Computed values

* O4 Se3 Sm4 in Amm2, no. 38: r²SCAN elastic modulus c44 50.0 GPa, elastic modulus c55 8.1 GPa, elastic modulus c66 55.6 GPa
* Hg1 Mg15 S32 Zn16 in I-4m2, no. 119: r2SCANh volume per atom 21.1 Å3/atom
* Al1 Cs2 F1 H4 in P4/mmm, no. 123: HSE volume per atom 20.3 Å3/atom
* A-type lanthanum oxide, W replacing La: HSE ZPL energy for hole capture by the +2 charge state 3.17 eV, relaxation energy for hole capture in charge state +2 1.18 eV, average phonon energy ⟨ħω⟩ for hole trapping at a defect of charge +2 66 meV, lower bound on the HR factor for hole capture at charge +2 17.9, classical barrier for nonradiative hole capture in charge state +2 0.84 eV, free-to-bound emission peak (radiative hole capture, initial q = +2) 1.99 eV
* Cu2CdSiSeS3 in Cm: r²SCAN elastic modulus c11 134 GPa, elastic modulus c12 45.7 GPa, elastic modulus c13 62.6 GPa, elastic modulus c22 127 GPa, elastic modulus c23 65.5 GPa, elastic modulus c33 95.1 GPa
* amorphous Hf52Al35Ti13 oxide: r2SCAN+rVV10 (remark: a learned potential made the glass) Cahill-Pohl minimum thermal conductivity at room temperature 1.1 W/m·K, high-temperature amorphous limit of thermal conductivity (Cahill–Pohl) 1.2 W/m·K, compressional wave velocity 5.44 km/s, transverse acoustic velocity 2.87 km/s
* Co2 La2 Pb1 Si1 in P4mm, no. 99: GGA-PBEsol volume per atom 21.4 Å3/atom
* Cs3 F1 S1 in Pm-3m, no. 221: GW (G0W0@r2SCAN) extinction coefficient at 589 nm 0.000
* As2 Ba1 Cu1 in Cmcm, no. 63: r²SCAN reflectivity (450 nm) 36 %, reflectivity (550 nm) 37 %, reflectivity (633 nm) 43 %, reflectivity (650 nm) 44 %
* Co2 Se4 Zn1 in Fd-3m, no. 227: r2SCAN + SOC (remark: The undoped crystal's own electrons and holes change the coefficient by 10 μV/K or more up to 10¹⁸ per cm³ at 300 K, up to 10²⁰ at 600 K and up to 10²⁰ at 900 K, and the second set's often at heavier doping and lower temperature too. Those values, of which some even have their sign reversed, hang on the gap, and on giving electrons and holes the same relaxation time. r2SCAN usually makes a gap too narrow. HSE06 gives these bands a gap of 0.91 eV) carrier concentration n = p in the undoped material at room temperature 1.4e+17 cm⁻³, carrier concentration n = p in the undoped material at 600 K 1.1e+19 cm⁻³, carrier concentration n = p in the undoped material at 900 K 6e+19 cm⁻³
* Bi2 Fe1 O6 Ti1 in P21/c, no. 14: r2SCAN+U net spin moment 0.00 μB/atom
* Cs3 O8 Sc1 V2 in P-3m1, no. 164: r²SCAN E_above_hull 0.0 meV per atom, cohesive energy of the solid 5.48 eV/atom, density 4.43 g/cm³
* Ge2 Sn1 Y1 in P4/mmm, no. 123: r²SCAN interband part of Im ε(ω) at a photon energy of 3 eV 14, interband part of Im ε(ω) at a photon energy of 5 eV 6.5
* Nb3 P1 in P42/n, no. 86, (001) surface plane, terminated by Nb (out of NbP), with P (out of NbP) and 2 Nb beneath: r²SCAN E_surf 2.43 J/m2
* Au2 Te2 Y7 in Imm2, no. 44, (100) surface plane, Au2 Te2 Y7-terminated, with Au2 Te2 Y7 beneath: r²SCAN E_vac − E_F 3.09 eV
* Sc3ZrC3O in Pm-3m, spin-orbit: if heavy: r2SCAN with the coupling to phonons Sommerfeld coefficient γ (r2SCAN, SOC-corrected where applicable) 6.85 mJ/(mol K²)
* Ba1 Ge1 Mg1 in P63/mmc, no. 194: r2SCAN shifted to the HSE06 gap + SOC n_⊥c (λ = 589 nm) 3.37, refractive index along the c axis at 589 nm 3.03
* kotulskite (PdTe) in P63/mmc: PBEsol+DMFT largest screened d-shell local moment in the paramagnetic phase 0.033 μB, highest instantaneous on-site magnetic moment of the d electrons 0.746 μB, mass enhancement m*/m 1.031
* Co1 La2 Mg1 Zn1 in P4/mmm, no. 123: r²SCAN Co–Zn nearest-neighbor distance 2.41 Å, La–Co nearest-neighbor distance 2.61 Å, La–Mg nearest-neighbor distance 3.55 Å
* Ti4CrMnAl2 in P-4m2, double counting: fixed, bands: pbesol, kelvin: 600: PBEsol+DMFT at 600 K with a fixed double counting spectral weight on magnetic ions normalised to the total at the poorer edge of the DMFT energy gap, assigned 0 if there is no gap or a broad band sets it 0.00 %
* Na1 Rb1 S1 in P4/nmm, no. 129, Sm replacing Na, Δμ at the growth limit of lowest defect ΔH_f: r2SCAN+rVV10 with HSE06 band edges (remark: further charges may be stable) formation energy E_f of the defect with charge +2 for a Fermi level at the top of the valence band -3.60 eV
* orthorhombic Sb2Se3(100)/cubic TiCoSb(110): r2SCAN+rVV10 work of separation 1.77 J/m2, smallest cross-interface atomic separation 2.40 Å, interface dipole (ID) 0.35 eV
* K2 Mn1 O11 U3 in R-3c, no. 167: r2SCAN+U phonon cutoff frequency 815 cm⁻¹, first moment of the normalized phonon density of states 296 cm⁻¹, θ_D (from mean phonon frequency) 568 K, widest gap in the phonon density of states 64 cm⁻¹, ZPE 55.1 meV per atom, specific heat at constant volume at 298 K 0.340 kJ/(kg K)
* Mg1 Mo1 N2 in P63/mmc, no. 194: r²SCAN density 6.39 g/cm³, energy relative to competing phases -222 meV per atom, cohesive energy of the solid 5.30 eV/atom